Simulation summary

Crystal, Space group, Functional, Remark, Net moment [μB/formula unit]
Cs₄NiPdSbP₃, Imm2, DFT (r2SCAN), -, 0.00
Mg₄Fe₉Cu₂Cd₃Al₁₀, Pmmm, r2SCAN+rVV10, -, 0.00
Ba₂CaF₆, I4/mmm, r2SCAN0, -, 0.00
C12H14AgF6N6Sb, C2/c, r2SCAN+rVV10, -, 0.00
C15 ZrFe₂, -, DFT-PBEsol, -, 2.94
SrTcN₃, C2/c, DFT (r2SCAN), -, 0.00
orthorhombic copper germanium selenide, -, r2SCAN+rVV10, -, 0.00
TiCoAl2, I4/mmm, DFT-PBEsol, another spin order may be lower, 1.31
Mg₃AsP, P3m1, DFT (r2SCAN), -, 0.00
Na₂Ni₃NbO₈, R3̄m, PBE+U, another spin order may be lower, 3.00
K₂MnI₅, I4mm, TM, -, 4.0
Gd₅GaAl₂, I4/mcm, PBE+U, another spin order may be lower, 38.22
MnWO4, P2/c, r2SCAN+U, -, 0.00
Y5W2O12, C2/m, r2SCAN+U, the magnetic order is undecided, 1.00
MoNi₄Pd₄, I4/mmm, DFT-PBE, -, 0.75
ZnFe₂GeN₄, P222₁, DFT (r2SCAN), -, 0.00
BaMn₂O₄, Cmcm, PBE+U, another spin order may be lower, 8.00
Ti₈ON₇, Fm3̄m, DFT (r2SCAN), -, 0.00
Heusler Ni₂MnSn, Fm3̄m, DFT (r2SCAN), -, 4.42
InTi2O5, P2/m, revTPSS, -, 0.00
YZn, Pnma, DFT (r2SCAN), -, 0.4
Y₃AlTe₆, I4₁/amd, DFT (r2SCAN), -, 0.00
CaPd₂Ga₂, I4/mmm, DFT-PBE, -, 0.00
TlCaF3, R3c, DFT (r2SCAN), -, 0.00